Computed values

| Formula | Symmetry | Method | Result |
|---|---|---|---|
| tetragonal ZnAg5Sb | P4/mmm | r2SCAN | cell volume V (Z = 1) 134.7 Å³ |
| MoSi2-type Au2Al | I4/mmm | HSE12 | cell volume V (Z = 2) 98.21 Å³ |
| fcc Ca | - | LDA | cell volume V 150.8 Å³; number of atoms in the cell 4 |
| monoclinic PtZr2S4Se2 | Cm | r²SCAN+D3(BJ) | cell volume V (18 atoms) 397.8 Å³ |